Computed values

* BiZn2VO6 (P-1): r2SCAN+rVV10 volume of the conventional unit cell 255.2 Å³, number of atoms in the cell 20
* hcp elemental rhodium (P6₃/mmc): MACE-MPA-0 (machine-learned potential) unit cell volume (2 atoms) 28.13 Å³
* Ge₂TiSiO₈ (Pmmm): DFT (PBEsol) cell volume V 112.3 Å³, number of formula units Z 1
* Ba₃IrO₅ (Immm): r2SCAN meta-GGA cell volume V 299.9 Å³, number of atoms in the cell 18
* Li2Co12P7 (P-6): r2SCAN meta-GGA cell volume (21 atoms) 231.8 Å³, volume per atom 11.04 Å³
* SrBa₂PbTe₄ (P2/m): HSE06 hybrid DFT unit-cell volume (8 atoms) 318.3 Å³, volume per atom 39.78 Å³
* In₂MoO₆ (P321): r2SCAN meta-GGA unit cell volume 329.7 Å³, number of formula units Z 3, volume per atom 12.21 Å³
* Ni₃Rh₁₃ (Amm2): r2SCAN meta-GGA cell volume V 424.6 Å³, number of atoms in the cell 32, volume per atom 13.27 Å³
* UCo2Ni2In (C2221): DFT (PBEsol) unit cell volume 326.1 Å³, number of formula units Z 4
* Li3Ge2 (P4/mbm): PET-OMat-S (machine-learned potential) volume of the conventional unit cell 169.7 Å³, number of atoms in the cell 10
* Ba2AgScO4 (P4/mmm): r2SCAN meta-GGA unit cell volume 142.8 Å³, number of formula units Z 1
* MgCuAs (P6₃/mmc): PET-OMAD-S (machine-learned potential) unit-cell volume (Z = 2) 101.2 Å³
* Te4Bi3AsCl4 (Cm): r2SCAN+D3(BJ) cell volume (24 atoms) 762.3 Å³, volume per atom 31.76 Å³
* RbCa₂Cl₅ (C2/m): r2SCAN+rVV10 cell volume (Z = 4) 1118 Å³
* MoAl (Fd3̄m): PET-OMAD-S (machine-learned potential) cell volume V (Z = 8) 236.4 Å³
* Zr2Ir (I4/mcm): DFT-LDA cell volume 230.2 Å³, number of formula units Z 4
* orthopyroxene magnesium metagermanate: r2SCAN meta-GGA unit cell volume (Z = 16) 901.6 Å³
* NbRe2 (I4/mmm): DFT (PBE) cell volume V (6 atoms) 95.46 Å³
* magnesium indium telluride (P4̄2m): PET-MAD-S 1.6 (machine-learned potential) unit-cell volume 251.6 Å³, number of atoms in the cell 7
* Pd₂Au₃Sb₂Si₃ (P2/m): DFT (PBEsol) volume of the unit cell 181.8 Å³, number of formula units Z 1
* PtZn2Al (P63/mmc): r2SCAN meta-GGA volume of the unit cell (8 atoms) 123.6 Å³
* FeTi₃S₆ (P3̄1c): r2SCAN meta-GGA unit cell volume (Z = 2) 360.6 Å³, volume per atom 18.03 Å³
* beta-disilver telluride: r2SCAN meta-GGA cell volume V 276.6 Å³, number of formula units Z 4
* Au₃Cu₇ (C2/m): DFT (PBEsol) conventional cell volume (Z = 2) 262.8 Å³